Simulation summary

* Ga5InLa6 (space group No. 71): r2SCAN meta-GGA reflectance (450 nm) 62 %, reflectance (550 nm) 64 %, reflectance (633 nm) 58 %, reflectance (650 nm) 59 %
* Sn8GaLa2 (space group No. 123): r2SCAN meta-GGA reflectance (450 nm) 69 %, reflectance (550 nm) 72 %, reflectance (633 nm) 72 %, reflectance (650 nm) 72 %
* Re2P5 (space group No. 2): r2SCAN meta-GGA bulk modulus 175 GPa
* CoVP2O8 (space group No. 11): r2SCAN+U electron effective mass 9.50 m_e
* GaZn3Pt4 (space group No. 139), (100) surface, d_slab = 4.0 Å: r2SCAN meta-GGA mean distance to the nearest neighbour 2.564 Å, distance between the film's outermost nuclei 2.608 Å, shortest distance between two atoms 2.526 Å
* Mg2TiNbN4 (space group P2/m): r2SCAN meta-GGA shear modulus 163 GPa, Young's modulus 392 GPa, Poisson ratio 0.20, density 5.04 g/cm³, hydrostatic bulk modulus 220 GPa, universal anisotropy index 0.20
* KCsGeF6 (space group No. 149): r2SCAN meta-GGA hole mass (along c) 42 m_e
* RhFeBaO6 (space group No. 149), external pressure of 1.5 GPa: PBEsol+DMFT largest lasting moment of a d shell in the paramagnet 2.332 μB, largest instantaneous moment of a d shell 2.757 μB
* perovskite BaZrS3 (space group Pnma), N on S's site, site 4c at 0.5 0.25 0.56: r2SCAN+rVV10 with HSE06 band edges transition level above valence band (+3/+2) 0.60 eV, transition level below conduction band (+3/+2) 1.21 eV, transition level above valence band (+2/+1) 0.67 eV, transition level below conduction band (+2/+1) 1.13 eV, transition level above valence band (+1/-1) 0.91 eV, transition level below conduction band (+1/-1) 0.90 eV
* SnGeP2O8 (space group No. 12): r2SCAN meta-GGA electron effective mass 0.57 m_e
* Ru2Y2O7 pyrochlore, -1% (001) biaxial strain: r2SCAN meta-GGA (remark: doubtful: the average over energy may be far from the value at the Fermi level itself, and can even change the other way) density of states within about 0.4 eV of the Fermi level 0.240 states/eV per atom
* Pd3S (space group No. 63), Ag_Pd center (9-fold site), 1 in every 24 substituted: BEEF-vdW (remark: doubtful: it includes the strain energy of another functional's geometry) substitution energy 0.2 eV